| formula | symmetry | theory | shear modulus of elasticity [GPa] | E-modulus [GPa] |
|---|---|---|---|---|
| Ag2CdGeS4 | Pmn21 | r²SCAN | 16 | 43 |